r2SCAN predicts that amorphous Ni50B28W22 (remark: a learned potential made the glass) has a harmonic cV at 100 K of 0.153 J/(g K), a harmonic cV at 150 K of 0.211 J/(g K), a harmonic cV at 200 K of 0.248 J/(g K), a harmonic cV at 250 K of 0.272 J/(g K), a harmonic cV at 300 K of 0.289 J/(g K) and a harmonic cV at 400 K of 0.309 J/(g K).

r²SCAN+rVV10 gives amorphous Ga79Ge21 oxide (remark: a learned potential made the glass) a harmonic cV at 100 K of 0.203 J/(g K), a harmonic cV at 150 K of 0.305 J/(g K), a harmonic cV at 200 K of 0.385 J/(g K), a harmonic cV at 250 K of 0.447 J/(g K), a harmonic cV at 300 K of 0.494 J/(g K) and a harmonic cV at 400 K of 0.556 J/(g K).

r²SCAN+rVV10 gives melt-quenched amorphous germanium-tellurium (27 at.% Ge and 73 at.% Te) (remark: a learned potential made the glass) a harmonic cV at 100 K of 0.177 J/(g K), a harmonic cV at 150 K of 0.198 J/(g K), a harmonic cV at 200 K of 0.207 J/(g K), a harmonic cV at 250 K of 0.212 J/(g K), a harmonic cV at 300 K of 0.215 J/(g K) and a harmonic cV at 400 K of 0.217 J/(g K).

r²SCAN+rVV10 gives amorphous Hf56La35Si9 oxide (remark: a learned potential made the glass) a harmonic cV at 500 K of 0.351 J/(g K) and a harmonic cV at 600 K of 0.362 J/(g K).

r²SCAN+rVV10 predicts that melt-quenched amorphous Ta22Ge7.7O70.3 (remark: a learned potential made the glass) has a harmonic cV at 100 K of 0.138 J/(g K), a harmonic cV at 150 K of 0.202 J/(g K), a harmonic cV at 200 K of 0.253 J/(g K), a harmonic cV at 250 K of 0.291 J/(g K), a harmonic cV at 300 K of 0.321 J/(g K) and a harmonic cV at 400 K of 0.360 J/(g K).

r2SCAN gives amorphous nickel-zirconium (67 at.% Ni and 33 at.% Zr) (remark: a learned potential made the glass; some cells are partly ordered) a harmonic cV at 100 K of 0.228 J/(g K), a harmonic cV at 150 K of 0.287 J/(g K), a harmonic cV at 200 K of 0.315 J/(g K), a harmonic cV at 250 K of 0.330 J/(g K), a harmonic cV at 300 K of 0.338 J/(g K) and a harmonic cV at 400 K of 0.347 J/(g K).

r²SCAN+rVV10 predicts that melt-quenched amorphous IZO (In:Zn = 94:6) (remark: a learned potential made the glass) has a harmonic cV at 500 K of 0.417 J/(g K) and a harmonic cV at 600 K of 0.428 J/(g K).

r²SCAN+rVV10 gives melt-quenched amorphous Hf22.9La17.2O36.5N23.4 (remark: a learned potential made the glass) a harmonic cV at 500 K of 0.308 J/(g K) and a harmonic cV at 600 K of 0.317 J/(g K).

r2SCAN predicts that amorphous Co85Hf15 (remark: a learned potential made the glass) has a harmonic cV at 100 K of 0.194 J/(g K), a harmonic cV at 150 K of 0.251 J/(g K), a harmonic cV at 200 K of 0.279 J/(g K), a harmonic cV at 250 K of 0.294 J/(g K), a harmonic cV at 300 K of 0.302 J/(g K) and a harmonic cV at 400 K of 0.311 J/(g K).

r²SCAN+rVV10 gives amorphous Si57B33Al10 oxynitride with 16% N (remark: a learned potential made the glass; the cells have voids) a harmonic cV at 500 K of 1.04 J/(g K) and a harmonic cV at 600 K of 1.12 J/(g K).

r²SCAN+rVV10 predicts that amorphous B55C28N17 at 2.530 g/cm³ (remark: a learned potential made the glass) has a harmonic cV at 500 K of 1.45 J/(g K) and a harmonic cV at 600 K of 1.61 J/(g K).

r²SCAN+rVV10 gives melt-quenched amorphous arsenic-antimony-selenium (9 at.% As, 19 at.% Sb and 72 at.% Se) (remark: a learned potential made the glass) a harmonic cV at 500 K of 0.283 J/(g K) and a harmonic cV at 600 K of 0.285 J/(g K).

r²SCAN+rVV10 gives melt-quenched amorphous Si29.8Sr2.8Al2.1O65.4 (remark: a learned potential made the glass; the cells have voids) a harmonic cV at 500 K of 0.903 J/(g K) and a harmonic cV at 600 K of 0.961 J/(g K).

r²SCAN+rVV10 gives melt-quenched amorphous germanium-sulfur (44 at.% Ge and 56 at.% S) (remark: a learned potential made the glass) a harmonic cV at 500 K of 0.481 J/(g K) and a harmonic cV at 600 K of 0.486 J/(g K).

r²SCAN+rVV10 predicts that melt-quenched amorphous germanium-antimony-tellurium-sulfur (35 at.% Ge, 24 at.% Sb, 29 at.% Te and 12 at.% S) (remark: a learned potential made the glass) has a harmonic cV at 100 K of 0.193 J/(g K), a harmonic cV at 150 K of 0.224 J/(g K), a harmonic cV at 200 K of 0.238 J/(g K), a harmonic cV at 250 K of 0.246 J/(g K), a harmonic cV at 300 K of 0.250 J/(g K) and a harmonic cV at 400 K of 0.255 J/(g K).

r²SCAN+rVV10 gives melt-quenched amorphous Si28.8Y11.2O31.2N28.8 (remark: a learned potential made the glass) a harmonic cV at 100 K of 0.195 J/(g K), a harmonic cV at 150 K of 0.315 J/(g K), a harmonic cV at 200 K of 0.419 J/(g K), a harmonic cV at 250 K of 0.505 J/(g K), a harmonic cV at 300 K of 0.575 J/(g K) and a harmonic cV at 400 K of 0.679 J/(g K).

r²SCAN+rVV10 gives melt-quenched amorphous Ta16.5Zr14.1O69.4 (remark: a learned potential made the glass) a harmonic cV at 500 K of 0.410 J/(g K) and a harmonic cV at 600 K of 0.424 J/(g K).

r²SCAN+rVV10 predicts that melt-quenched amorphous La17Hf14.8Sc5.2O63 (remark: a learned potential made the glass) has a harmonic cV at 500 K of 0.366 J/(g K) and a harmonic cV at 600 K of 0.375 J/(g K).

r²SCAN+rVV10 gives amorphous Hf93Zr7 oxide (remark: a learned potential made the glass) a harmonic cV at 500 K of 0.327 J/(g K) and a harmonic cV at 600 K of 0.338 J/(g K).

r²SCAN+rVV10 predicts that melt-quenched amorphous Si22B11.4Al5.9O42.5N18.2 (remark: a learned potential made the glass; the cells have voids) has a harmonic cV at 100 K of 0.243 J/(g K), a harmonic cV at 150 K of 0.401 J/(g K), a harmonic cV at 200 K of 0.541 J/(g K), a harmonic cV at 250 K of 0.661 J/(g K), a harmonic cV at 300 K of 0.764 J/(g K) and a harmonic cV at 400 K of 0.923 J/(g K).

r2SCAN gives amorphous Mo60Si40 (remark: a learned potential made the glass) a harmonic cV at 100 K of 0.173 J/(g K), a harmonic cV at 150 K of 0.242 J/(g K), a harmonic cV at 200 K of 0.283 J/(g K), a harmonic cV at 250 K of 0.307 J/(g K), a harmonic cV at 300 K of 0.322 J/(g K) and a harmonic cV at 400 K of 0.338 J/(g K).

r²SCAN+rVV10 predicts that amorphous Sn54Al24Zn22 oxide (remark: a learned potential made the glass) has a harmonic cV at 100 K of 0.175 J/(g K), a harmonic cV at 150 K of 0.266 J/(g K), a harmonic cV at 200 K of 0.340 J/(g K), a harmonic cV at 250 K of 0.396 J/(g K), a harmonic cV at 300 K of 0.439 J/(g K) and a harmonic cV at 400 K of 0.494 J/(g K).

r²SCAN+rVV10 predicts that amorphous Ta52Ba19Ga17Ge12 oxide (remark: a learned potential made the glass) has a harmonic cV at 500 K of 0.381 J/(g K) and a harmonic cV at 600 K of 0.395 J/(g K).

r2SCAN gives amorphous iron-cobalt-phosphorus (68 at.% Fe, 9 at.% Co and 23 at.% P) (remark: a learned potential made the glass) a harmonic cV at 100 K of 0.247 J/(g K), a harmonic cV at 150 K of 0.342 J/(g K), a harmonic cV at 200 K of 0.395 J/(g K), a harmonic cV at 250 K of 0.426 J/(g K), a harmonic cV at 300 K of 0.445 J/(g K) and a harmonic cV at 400 K of 0.465 J/(g K).

r²SCAN+rVV10 predicts that melt-quenched amorphous arsenic-selenium-sulfur (39 at.% As, 55 at.% Se and 6 at.% S) (remark: a learned potential made the glass) has a harmonic cV at 100 K of 0.230 J/(g K), a harmonic cV at 150 K of 0.275 J/(g K), a harmonic cV at 200 K of 0.298 J/(g K), a harmonic cV at 250 K of 0.310 J/(g K), a harmonic cV at 300 K of 0.317 J/(g K) and a harmonic cV at 400 K of 0.324 J/(g K).

r²SCAN+rVV10 gives melt-quenched amorphous Ge28.1Pb7.9O64 (remark: a learned potential made the glass) a harmonic cV at 100 K of 0.184 J/(g K), a harmonic cV at 150 K of 0.255 J/(g K), a harmonic cV at 200 K of 0.310 J/(g K), a harmonic cV at 250 K of 0.352 J/(g K), a harmonic cV at 300 K of 0.386 J/(g K) and a harmonic cV at 400 K of 0.433 J/(g K).

r²SCAN+rVV10 predicts that amorphous Zn64Sn29Ga7 oxide (remark: a learned potential made the glass) has a harmonic cV at 500 K of 0.514 J/(g K) and a harmonic cV at 600 K of 0.529 J/(g K).

r²SCAN+rVV10 predicts that amorphous Hf54Zr46 oxide (remark: a learned potential made the glass) has a harmonic cV at 500 K of 0.393 J/(g K) and a harmonic cV at 600 K of 0.405 J/(g K).

r2SCAN gives amorphous cobalt-zirconium-tantalum-iron (63 at.% Co, 14 at.% Zr, 12 at.% Ta and 11 at.% Fe) (remark: a learned potential made the glass; some cells are partly ordered) a harmonic cV at 500 K of 0.312 J/(g K) and a harmonic cV at 600 K of 0.315 J/(g K).

r²SCAN+rVV10 predicts that melt-quenched amorphous silicon-selenium (17 at.% Si and 83 at.% Se) (remark: a learned potential made the glass) has a harmonic cV at 500 K of 0.343 J/(g K) and a harmonic cV at 600 K of 0.346 J/(g K).

r²SCAN+rVV10 predicts that melt-quenched amorphous La22.3Si11.3Al4.2O62.3 (remark: a learned potential made the glass) has a harmonic cV at 500 K of 0.482 J/(g K) and a harmonic cV at 600 K of 0.500 J/(g K).

r²SCAN+rVV10 gives melt-quenched amorphous Si0.581N0.419:H (26 at.% H, 2.495 g/cm3) (remark: a learned potential made the glass) a harmonic cV at 500 K of 1.08 J/(g K) and a harmonic cV at 600 K of 1.17 J/(g K).